Simulation summary

formula & symmetry & theory & result \\
\hline
BaTiOF4 & Pbcm & r2SCAN & average QTAIM charge of Ba 1.76 e; average QTAIM charge of Ti 2.45 e; average QTAIM charge of O -1.17 e; average QTAIM charge of F -0.76 e \\
C6H12O2 & P-1 & r2SCAN+rVV10 & average QTAIM charge of C 0.34 e; average QTAIM charge of H 0.03 e; average QTAIM charge of O -1.20 e \\
LaPd₂Sn₂ & I4/mmm & r2SCAN & average QTAIM charge of La 1.61 e; average QTAIM charge of Pd -0.79 e; average QTAIM charge of Sn -0.02 e \\
MgInCrS₄ & Imma & r2SCAN & average QTAIM charge of Mg 1.68 e; average QTAIM charge of In 1.47 e; average QTAIM charge of Cr 1.46 e; average QTAIM charge of S -1.15 e \\
Co7B3 & P63mc & r2SCAN & average QTAIM charge of Co 0.17 e; average QTAIM charge of B -0.40 e \\
YMg₉Au₃ & C2/m & r2SCAN & average QTAIM charge of Y 1.40 e; average QTAIM charge of Mg 1.18 e; average QTAIM charge of Au -3.94 e \\
Ag₅VS₄F₂ & Amm2 & r2SCAN & average QTAIM charge of Ag 0.60 e; average QTAIM charge of V 1.60 e; average QTAIM charge of S -0.77 e; average QTAIM charge of F -0.76 e \\
ScMnNiP2 & I-4m2 & r2SCAN & average QTAIM charge of Sc 1.61 e; average QTAIM charge of Mn 0.55 e; average QTAIM charge of Ni -0.11 e; average QTAIM charge of P -1.02 e \\